According to PET-MAD-S 1.6 (machine-learned potential), CaTiF6 in C2/m has a cell volume V (Z = 2) of 279.6 Å³.

According to PET-OMat-S (machine-learned potential), α-Ti in P63/mmc has a unit cell volume of 34.66 Å³ and a number of atoms in the cell of 2.

At the HSE06 hybrid DFT level, BiCa$_{4}$Te$_{2}$Br in P2 shows a unit cell volume of 519.8 Å³ and a number of formula units Z of 2.

According to r²SCAN+SOC, La5YIn2N2 in I4/mmm has a volume of the conventional unit cell (20 atoms) of 527.1 Å³.

According to r2SCAN meta-GGA, Pd$_{4}$La$_{2}$Ge$_{3}$P in P$\bar{4}$m2 has a volume of the unit cell of 192.0 Å³ and a number of formula units Z of 1.

At the r2SCAN meta-GGA level, MgZnO2 in Pmc21 shows a unit cell volume of 94.44 Å³, a number of formula units Z of 2 and a volume per atom of 11.80 Å³.

According to MACE-MPA-0 (machine-learned potential), Ag$_{4}$CoSc$_{5}$ in P4/mmm has a unit cell volume of 192.8 Å³ and a number of atoms in the cell of 10.

At the r2SCAN meta-GGA level, Ca2W2N5 in C2/m shows a unit-cell volume of 263.6 Å³ and a number of atoms in the cell of 18.

At the DFT (PBE) level, Ti3MnN in Pm-3m shows a volume of the conventional unit cell (Z = 1) of 68.90 Å³.

At the HSE06 hybrid DFT level, Hg$_{2}$Cd$_{3}$S$_{5}$ in R3m shows a conventional cell volume (hexagonal axes) of 770.4 Å³ and a number of formula units Z of 3.

At the non-SCC DFTB (tight binding) level, alpha-cristobalite SiO2 in P41212 shows a cell volume V (12 atoms) of 162.2 Å³.

At the r²SCAN+SOC level, Ga$_{3}$ZnAu$_{2}$ in Pn$\bar{3}$m shows a conventional cell volume (12 atoms) of 221.0 Å³.

According to r2SCAN meta-GGA, Ca$_{6}$NAsBi$_{2}$ in Fm$\bar{3}$m has a unit-cell volume (Z = 4) of 1116 Å³ and a volume per atom of 27.90 Å³.

At the r²SCAN+rVV10 level, 2H delafossite AlAgO$_{2}$ shows a volume of the unit cell (8 atoms) of 87.28 Å³.

According to SevenNet-l3i5 (machine-learned potential), Ni$_{3}$FeB$_{2}$ in Fmm2 has a cell volume V of 209.8 Å³, a number of formula units Z of 4 and a volume per atom of 8.741 Å³.

According to r2SCAN meta-GGA, InFeMn$_{7}$Nb$_{3}$ in P3m1 has a conventional cell volume (12 atoms) of 173.2 Å³.